DFT results

According to HSE, CuHgPO4 [C2/m] has a calculated least direct gap of 3.80 eV and a calculated band gap with spin-orbit coupling of 3.77 eV.
According to r²SCAN, SrLa2In2 [P4/mbm] has a bulk modulus of 40 GPa.